When Cr2O5 (Pmmn, #59) is calculated with r2SCAN+U+rVV10, the vibrational entropy (50 K) is 9.1 J/(mol K), the vibrational entropy (100 K) is 30.8 J/(mol K), the vibrational entropy (200 K) is 79.1 J/(mol K), the vibrational entropy (298 K) is 121.8 J/(mol K), the vibrational entropy (600 K) is 219.8 J/(mol K) and the vibrational entropy (1000 K) is 302.4 J/(mol K).